Simulation summary

Sn₃Ge₄C [No. 156] was studied in PBE, where its volume of the conventional unit cell equals 198.7 Å³, its number of atoms in the cell equals 8 and its volume per atom equals 24.84 Å³.
intermetallic Ni₂WCu [No. 123] was studied in SCAN, where its cell volume V (Z = 1) equals 47.17 Å³ and its volume per atom equals 11.79 Å³.
Within r2SCAN, MoSn₁₅Ge₁₆Si₃₂ [No. 81] is found to have a volume of the conventional unit cell (Z = 1) of 1535 Å³ and a volume per atom of 23.99 Å³.
Within PET-OMAD-S (machine-learned potential), intermetallic CaLiGa₃ [No. 119] is found to have a unit cell volume (10 atoms) of 189.4 Å³.